Computed values

LuScO3 [P63cm] by r2SCAN -> energy of formation -3.8 eV per atom
Sr₅As₃H [P6₃/mcm] by r2SCAN+rVV10 (remark: without LO-TO splitting) -> top optical phonon 636 cm⁻¹
CuGaSn [P4/nmm] by PET-MAD-S 1.6 (machine-learned potential) (remark: without LO-TO splitting) -> top optical phonon 183 cm⁻¹
SrCa₂Cu [Cmcm] by r2SCAN -> elastic constant (C11) 32.1 GPa, elastic constant (C12) 16.3 GPa, elastic constant (C13) 20.1 GPa, elastic constant (C22) 28.2 GPa, elastic constant (C23) 16.8 GPa, elastic constant (C33) 22.5 GPa
Cu₇Ag [Pmmm] by r2SCAN -> shear modulus 46 GPa, Young's modulus 125 GPa
Ta₃Nb₈Pt₂ [P-1] by r2SCAN -> plasma frequency 3.20 eV, rms Fermi velocity 2.96 ×10⁵ m/s, resistivity times mean free path 15.6 ×10⁻¹⁶ Ω m², lowest plasma frequency 3.00 eV, highest plasma frequency 3.42 eV, resistivity times mean free path along best axis 14.3 ×10⁻¹⁶ Ω m²
Ti₄GaPb [P-6m2] by HSE03 -> elastic constant C44 61.67 GPa, Poisson's ratio (Hill average) 0.285, longitudinal speed of sound in a polycrystal 5.285 km/s, transverse speed of sound in a polycrystal 2.898 km/s, elastic Debye temperature 370.9 K
YCuHfS₄ [Imma], negative charge carriers (e⁻) by r2SCAN+SOC (remark: The undoped crystal's own electrons and holes change the coefficient by 10 μV/K or more up to 10¹⁹ per cm³ at 600 K and up to 10¹⁹ at 900 K, and the second set's often at heavier doping and lower temperature too. Those values hang on the gap, and on giving electrons and holes the same relaxation time. r2SCAN usually makes a gap too narrow. HSE06 gives these bands a gap of 0.99 eV) -> Seebeck coefficient at 600 K (doping 1e+18 per cm³) -168 μV/K, Seebeck coefficient at 600 K (doping 1e+19 per cm³) -215 μV/K, Seebeck coefficient at 600 K (doping 1e+20 per cm³) -92 μV/K
RuCo₂AlC [P4/mmm] by LDA (remark: doubtful) -> volume 11 Å³ per atom
PtCuSn2 [P-3m1], (10-10) surface, ending in Sn over PtCu by r2SCAN -> work function 4.5 eV
Ag3Cu3P2S8 [P1], As on S's site, site 1a at 0.86 0.82 0.28, in the growth that favours it most by r2SCAN with HSE06 band edges (remark: further charges may be stable) -> formation energy with Fermi level in mid gap 0.89 eV
ZnY2SiN4 [I-42m], on the lattice of ZnY2GeN4 by GW (G0W0 from r2SCAN) -> calculated smallest direct gap 2.666 eV